Simulation summary

We ran HSE on Ga3ZrHf2 (Cmmm) (+1.5% isotropic strain within the (001) plane) and found that its lowest optical-branch frequency at the BZ center (negative for an imaginary mode) is 108.3 cm-1.
We ran r²SCAN on Am2O2At (C2/m) and found that its N(E_F) including spin-orbit coupling is 0.94 per eV per atom.
We ran r2SCAN+rVV10 on V2TaTe6 (C2/m) and found that its atomic volume is 26.3 A^3/atom.
When AlTi4N3 (0001) (P6_3/mmc) on a Zn2SnO4 (101) (Imma) [spinel (111)] substrate is calculated with r2SCAN+rVV10 with HSE06 band edges (remark: this method failed a lab check: a barrier's change between two metals on one substrate), the φ_Bn is -0.560 eV and the φ_Bp is 3.38 eV.